Simulation summary

crystal, space group, functional, Sommerfeld constant [mJ/(mol K²)]
V2Cr2Al5, "Immm, No. 71", PBEsol+DMFT, 52.461